Simulation summary

With DFT (LDA), we obtain for monoclinic ordered Mg0.6Zn0.2Cd0.2 in Cm (remark: doubtful: it includes the strain energy of another functional's geometry) a formation energy referenced to the Immm phases of Mg3Zn2 and Mg3Cd2 of 12.36 meV per atom.